DFT results

Formula, Symmetry, Case, Theory, Size of cubic forces relative to harmonic forces in per cent for classical thermal motion, Percentage share of four-phonon interactions in the scattering of heat-conducting phonons, Coherences' conductivity κ_C as a percentage of total lattice thermal conductivity
NaDyS2, R-3m, at 600 K, r²SCAN, 28, 16, 6